## TiHf3SSe7 (space group P3m1)
r2SCAN+D3(BJ) results
unit cell volume: 288.8 Å³
number of formula units Z: 1

## MoSiC2 (space group P63mc)
MACE-MPA-0 (machine-learned potential) results
unit cell volume (Z = 2): 93.10 Å³